Calculated properties

Within r2SCAN+U, Zn2MnTeO6 [C2/c] (at 600 K) is found to have a κ$_{lat}$ of 4.3 W m-1 K-1, a monoisotopic lattice thermal conductivity of 4.4 W m-1 K-1, a lattice thermal conductivity κ$_L$ for 100 nm grains of 2.9 W m-1 K-1, a thermal diffusivity of the lattice of 1.3 mm²/s, a constant-volume heat capacity of 3.24 MJ/(m³ K) and a specific-heat-weighted anharmonic phonon linewidth in percent of frequency of 4.2.

Within r2SCAN, Ag$_2$Cr$_2$RhS$_6$ [No. 12] is found to have a ρλ figure of merit along the worst transport axis of 399 ×10⁻¹⁶ Ω m² and a degree of spin polarization of the current of 99 %.

InMo2N3 [P-6m2] was studied in r2SCAN+rVV10, where its density equals 8.23 g/cm³, its energy relative to competing phases equals -9 meV atom⁻¹, its E$_{coh}$ per atom equals 5.36 eV/atom and its Fermi-level density of states equals 0.18 per eV per atom.

melt-quenched amorphous Si–Mg–O–N (28.3 at.% Si, 12.1 at.% Mg, 41.1 at.% O and 18.5 at.% N) was studied in r2SCAN+rVV10 (remark: a learned potential made the glass), where its harmonic phonon specific heat at 100 K equals 0.242 J g⁻¹ K⁻¹, its harmonic phonon specific heat at 150 K equals 0.407 J g⁻¹ K⁻¹, its harmonic phonon specific heat at 200 K equals 0.549 J g⁻¹ K⁻¹, its harmonic phonon specific heat at 250 K equals 0.666 J g⁻¹ K⁻¹, its harmonic phonon specific heat at 300 K equals 0.762 J g⁻¹ K⁻¹ and its harmonic phonon specific heat at 400 K equals 0.904 J g⁻¹ K⁻¹.

Within r2SCAN, Cu3Se2 [R3m] is found to have a ρλ figure of merit along the worst transport axis of 16.9 ×10⁻¹⁶ Ω m².

a (011)-oriented SrPd$_4$Si surface [No. 62] was studied in r2SCAN, where its surface energy σ equals 1.13 J/m^2.

Within r2SCAN, Ba2PN3 [P-1] is found to have a valence-band separation E$_{v1}$ − E$_{v2}$ of 0.19 eV.

melt-quenched amorphous Ca–O–Al–Si–Mg (20.1 at.% Ca, 56.1 at.% O, 18.7 at.% Al, 2.7 at.% Si and 2.4 at.% Mg) was studied in r2SCAN+rVV10 (remark: a learned potential made the glass), where its average BEC of Al equals 2.49 e, its average BEC of Ca equals 2.32 e, its average BEC of Mg equals 1.92 e, its average BEC of O equals -1.88 e and its average BEC of Si equals 2.91 e.

SrAg$_8$Al$_4$ [No. 139] was studied in r2SCAN, where its CIELAB lightness L* equals 85, its CIE a* equals 2, its CIELAB b* equals 2 and its C* equals 3.

Within r2SCAN+U, KPuO2(NO3)3 [C2/c] is found to have a calculated fundamental gap including spin–orbit effects of 2.03 eV.

Interstitial Na in Na6MgS4 [P63mc] was studied in r2SCAN with HSE06 band edges, where its charge-state transition level (0/+) referenced to the VBM equals 3.49 eV and its charge-state transition level (0/+) under the CBM equals 0.07 eV.

AuCu$_2$Ag [No. 123] was studied in HSE12s, where its calculated bandgap energy equals 0.00 eV.